Within WC, ZrNbNO3(100) surface (P2_1, #4) (slab thickness = 10.0 Å) (remark: doubtful: it includes the strain energy of another functional's geometry) is found to have a surface energy γ of 1.35 J m-2.